Calculated properties

Yb2BeSi2O7 in P-421m by r2SCAN, quasi-harmonic to first order, at constant pressure, with the electrons' part, if any => Cp(300 K) from r2SCAN 205 J/(mol K)
K3Lu(BO3)2 in Pnma by r2SCAN, quasi-harmonic to first order, at constant pressure, with the electrons' part, if any => Cp(300 K) from r2SCAN 221 J/(mol K)
Li2MgBr4 in Pmn21 by r2SCAN, quasi-harmonic to first order, at constant pressure, with the electrons' part, if any => Cp(300 K) from r2SCAN 165.9 J/(mol K)
K2LiGaBi2 in Ibam by r2SCAN+rVV10, quasi-harmonic to first order, at constant pressure, with the electrons' part, if any => Cp(300 K) from r2SCAN 148.2 J/(mol K)
tetragonal silver indium disulfide (AgInS2) by r2SCAN, quasi-harmonic to first order, at constant pressure => Cp(300 K) from r2SCAN 92.8 J/(mol K)
Ba2H3Br in P-3m1 by r2SCAN, quasi-harmonic to first order, at constant pressure => Cp(300 K) from r2SCAN 108.6 J/(mol K)
SmNbO4 (samarium orthoniobate) in P21/c by r2SCAN, quasi-harmonic to first order, at constant pressure, with the electrons' part, if any => Cp(300 K) from r2SCAN 117.6 J/(mol K)
Zn5I2O12 (zinc orthoperiodate) in R-3 by r2SCAN, quasi-harmonic to first order, at constant pressure, with the electrons' part, if any => Cp(300 K) from r2SCAN 367 J/(mol K)
CaAgSb in P63mc by r2SCAN, quasi-harmonic to first order, at constant pressure, with the electrons' part, if any => Cp(300 K) from r2SCAN 75.9 J/(mol K)
Te4O11F2 in C2 by r2SCAN, quasi-harmonic to first order, at constant pressure, with the electrons' part, if any => Cp(300 K) from r2SCAN 308 J/(mol K)
YSeF (yttrium selenide fluoride) in P42/mmc by r2SCAN, quasi-harmonic to first order, at constant pressure => Cp(300 K) from r2SCAN 69.6 J/(mol K)
ErMgGa in P-62m by r2SCAN, quasi-harmonic to first order, at constant pressure, with the electrons' part, if any => Cp(300 K) from r2SCAN 72.6 J/(mol K)